First-principles data

Compound & Space group & Functional & Remark & Result \\
\hline
LaInO$_{3}$ & P2$_{1}$/m, monoclinic & r2SCAN & - & volume of the conventional unit cell (Z = 2) 162.8 Å³ \\
RbH$_{2}$I & Pmmn, orthorhombic & r²SCAN+D3(BJ) & doubtful: it relaxed to a cell whose proportions differ from the given one's by over 8% & volume of the conventional unit cell (8 atoms) 217.1 Å³ \\
Ta$_{7}$VCr$_{2}$Rh$_{2}$ & Cm, monoclinic & HSE06 & - & volume of the conventional unit cell (Z = 2) 379.7 Å³ \\
CaSn(BO$_{3}$)$_{2}$ & R$\bar{3}$, rhombohedral & PBEsol & - & volume of the conventional unit cell (hexagonal axes) 329.7 Å³; number of atoms in the cell 30; volume per atom 10.99 Å³ \\
K$_{2}$SrZn$_{2}$Se$_{2}$S$_{2}$ & Cm, monoclinic & SevenNet-0+D3(BJ) (machine-learned potential) & - & volume of the conventional unit cell 466.6 Å³; number of formula units Z 2 \\
Cd$_{4}$STe$_{3}$ & P$\bar{4}$m2, tetragonal & PBE & - & volume of the conventional unit cell 267.7 Å³; number of formula units Z 1 \\
BeZnS2 & P-4m2 & PBEsol & - & volume of the conventional unit cell (Z = 1) 66.40 Å³ \\
SrCeO$_{3}$ & P3m1, trigonal & PBE+U & - & volume of the conventional unit cell (5 atoms) 78.62 Å³ \\
HfWC$_{2}$ & Pmm2, orthorhombic & PET-MAD-S 1.6 (machine-learned potential) & - & volume of the conventional unit cell (4 atoms) 46.54 Å³ \\
CSb$_{7}$ & P2/m, monoclinic & r²SCAN+rVV10 & - & volume of the conventional unit cell 1841 Å³; number of formula units Z 8 \\
CaMg$_{4}$Pb$_{2}$Ge & R$\bar{3}$m, rhombohedral & r2SCAN & - & volume of the conventional unit cell (hexagonal axes, Z = 3) 643.9 Å³; volume per atom 26.83 Å³ \\
ZrFe3Co2 & Imm2 & PBEsol & - & volume of the conventional unit cell 149.5 Å³; number of formula units Z 2 \\
Sb2Po2Te & R-3m & r²SCAN+rVV10 & - & volume of the conventional unit cell (hexagonal axes, 15 atoms) 509.4 Å³ \\
Y4Pd3Sb4 & P-43m & PBE & - & volume of the conventional unit cell (Z = 1) 277.2 Å³ \\
YBi$_{3}$S$_{4}$Se$_{2}$ & Pm, monoclinic & HSE06+D3(BJ) & - & volume of the conventional unit cell (10 atoms) 256.1 Å³ \\
MoPd$_{4}$ & I4/m, tetragonal & HSE06 & - & volume of the conventional unit cell 146.7 Å³; number of atoms in the cell 10; volume per atom 14.67 Å³ \\
Pb$_{2}$HgTe$_{2}$Cl$_{2}$ & C2/m, monoclinic & SevenNet-l3i5 (machine-learned potential) & doubtful: it relaxed to a cell whose proportions differ from the given one's by over 8% & volume of the conventional unit cell 528.4 Å³; number of atoms in the cell 14 \\
Ga$_{4}$NP$_{2}$As & P3m1, trigonal & GFN1-xTB (tight binding) & - & volume of the conventional unit cell 164.3 Å³; number of atoms in the cell 8 \\
Zr$_{3}$Ge & Pm$\bar{3}$m, cubic & PET-MAD-S 1.6 (machine-learned potential) & - & volume of the conventional unit cell (4 atoms) 81.25 Å³ \\
Zr2VSe6 & C2/m & vdW-DF2 & - & volume of the conventional unit cell (18 atoms) 494.8 Å³ \\
TlTiS$_{2}$ & P$\bar{3}$m1, trigonal & r2SCAN & - & volume of the conventional unit cell 85.00 Å³; number of atoms in the cell 4; volume per atom 21.25 Å³ \\
K$_{2}$CuH$_{3}$ & Cmce, orthorhombic & r2SCAN & - & volume of the conventional unit cell 803.0 Å³; number of formula units Z 8; volume per atom 16.73 Å³ \\
chalcopyrite ZnGeSb2 & I-42d & r²SCAN+rVV10 & - & volume of the conventional unit cell 448.8 Å³; number of formula units Z 4 \\
tetragonal Au2 O8 S1 Se1 & P-4 & MACE-MPA-0 (machine-learned potential) & - & volume of the conventional unit cell (Z = 1) 186.8 Å³ \\